compound & space group & method & result \\
\hline
Ti6MoAl5 & Cmmm & DFT (r2SCAN) & site moments (Mo) -0.04 μB \\
RuIr$_3$O$_8$ & Immm & DFT (r2SCAN) & site moments (Ru) 0.49 μB \\
K2CuMnBr6 & I4/m & r²SCAN+U+rVV10 & site moments (Cu) -0.43 μB; site moments (Mn) 4.42 μB \\
Tl$_2$AgUS$_4$ & P2/m & r²SCAN+rVV10 & site moments (U) 1.20 μB \\
MnCu5 & C2/m & DFT (r2SCAN) & site moments (Mn) 3.83 μB \\
YScNpO$_6$ & P$\bar{3}$1c & DFT (r2SCAN) & site moments (Np) 1.01 μB; site moments (O) -0.04 μB \\
Na$_6$TiBr$_8$ & R$\bar{3}$m & r²SCAN+U+rVV10 & site moments (Ti) 1.66 μB \\
VSb2F8 & C2/c & r²SCAN+U & site moments (V) 2.27 μB \\
Li2CdNiF6 & R3 & r²SCAN+U & site moments (Ni) 1.75 μB \\
Rb$_2$AgEuCl$_6$ & Fm$\bar{3}$m & r²SCAN+rVV10 & site moments (Ag) -0.14 μB; site moments (Eu) 6.27 μB; site moments (Cl) -0.04 μB \\
Ca$_3$MnAl$_3$Si$_2$ & P$\bar{6}$2m & DFT (r2SCAN) & site moments (Mn) 3.77 μB; site moments (Al) -0.07 μB \\
CrNp8S17 & C2/m & DFT (r2SCAN) & site moments (Cr) 2.64 μB \\
Sc$_3$ZrIn & C2/m & DFT (r2SCAN) & site moments (Zr) -0.05 μB \\
Na$_4$Y$_3$MnS$_8$ & R$\bar{3}$m & DFT (r2SCAN) & site moments (Mn) 4.00 μB \\
Cu2U3O8(CO3)2(OH)2·4H2O & P-1 & r²SCAN+U+rVV10 & site moments (Cu) 0.75 μB \\
RuZn2 & I41/amd & DFT (r2SCAN) & site moments (Ru) 0.92 μB \\
Rb$_2$CrI$_4$ & I4/mmm & r²SCAN+U+rVV10 & site moments (Cr) 3.83 μB \\
Fe$_6$Ni$_5$Cu & Cmmm & DFT (r2SCAN) & site moments (Cu) 0.13 μB \\
Ba$_6$In$_2$NF & Fm$\bar{3}$m & r²SCAN+rVV10 & site moments (In) 0.34 μB \\
ZnPt$_2$RhO$_6$ & Cmmm & DFT (r2SCAN) & site moments (Rh) 0.23 μB \\
Sr$_6$Sn$_2$N & P$\bar{3}$m1 & DFT (r2SCAN) & site moments (N) 0.04 μB \\
Mg$_2$Ni$_6$B & Fm$\bar{3}$m & DFT (r2SCAN) & site moments (Ni) 0.12 μB \\
Zr$_4$Co$_3$Ir & Pmmm & DFT (r2SCAN) & site moments (Ir) 0.21 μB \\
Co$_5$Ni$_4$Pt & P1 & DFT (r2SCAN) & site moments (Pt) 0.37 μB \\